Formula  Space group  Theory  Remark  Result
Ti8Ni2CaNaN12  No. 12  DFT (r2SCAN)  the magnetic order is undecided  magnetic moment 1.55 μB per formula unit
TmK3O3  No. 12  DFT (r2SCAN)  4f moments left out  net magnetic moment 0.00 μB/formula unit
MnSbTe  No. 14  WC  -  total magnetic moment 1.46 μB per formula unit
famatinite-type Ga3InP4  No. 121  DFT (r2SCAN)  -  total spin moment per formula unit 0.00 μB
GaAuI4  No. 82  optB86b-vdW  -  magnetic moment 0.00 μB/formula unit
K2Cu7Sn2O12  C2/m  r2SCAN+U+rVV10  -  total spin moment 0.00 μB/formula unit
KFe2As2  I4/mmm  DFT-PBEsol  other calculations of this phase find no net moment  total moment μ_tot 1.66 μB per formula unit
BiPbO4  No. 123  DFT (r2SCAN)  -  total moment μ_tot 0.00 μB per formula unit
Mo2ScNaO8  No. 15  DFT (r2SCAN)  -  net magnetic moment 0.00 μB per formula unit
AlNi5  No. 123  LDA (VWN)  another spin order may be lower  magnetic moment 1.29 μB/formula unit
IrPtCl7F  No. 5  r2SCAN+rVV10  -  net magnetic moment 0.00 μB per formula unit
Ta3Ti3LaN10  No. 38  DFT (r2SCAN)  -  total magnetic moment 0.00 μB per formula unit
Pd2RhSr2BaB3N3  No. 115  DFT (r2SCAN)  -  magnetic moment per formula unit 0.00 μB
KLaNbMoO6  P63/mmc  DFT (r2SCAN)  -  total spin moment per formula unit 0.00 μB
MnBr2  C2/m  HSE06+D3(BJ)  -  magnetic moment 0.00 μB/formula unit
NiCo5Mn4  No. 123  DFT-PBEsol  another spin order may be lower  total spin moment 17.50 μB per formula unit
Ni7Fe2Ce3  No. 166  DFT (r2SCAN)  -  net magnetic moment 4.53 μB/formula unit
CdBaSbP  No. 139  r2SCAN+rVV10  -  net moment per formula unit 0.00 μB
Ir2FeV  No. 47  DFT-PBEsol  another spin order may be lower  net moment per formula unit 2.08 μB
SbF3  Ama2  PBE+D3  -  total magnetic moment 0.00 μB per formula unit
SnNi4Ce  No. 216  DFT (r2SCAN)  -  magnetic moment 0.84 μB per formula unit
NbCrN2  No. 8  TM  -  magnetic moment per formula unit 0.00 μB
SrFe2OS2  Pmmn  DFT-PBEsol  other calculations of this phase find no net moment  magnetic moment 7.65 μB per formula unit
SnNi2O4  No. 227  hybrid DFT (HSE06)  other calculations of this phase find no net moment  total magnetic moment 4.00 μB/formula unit
CoCuF3  No. 12  r2SCAN+U  -  total magnetic moment per formula unit 0.00 μB
TlFeF6  R-3  DFT (r2SCAN)  -  magnetic moment 0.00 μB/formula unit
Tl5Dy3  No. 63  DFT-PBE  4f moments left out  magnetic moment 0.00 μB/formula unit
Cr7C3  Pnma  DFT (LDA)  -  net magnetic moment 0.00 μB per formula unit
Ni4W  No. 139  LAK  another spin order may be lower  magnetic moment 2.92 μB per formula unit
ThTl2I6  No. 15  r2SCAN+rVV10  -  total magnetic moment per formula unit 0.00 μB
Ir4Fe3Si  No. 139  HISS  -  magnetic moment 0.00 μB/formula unit
Mg3Li2Rb2H3F7  No. 107  r2SCAN+rVV10  -  net moment 0.00 μB/formula unit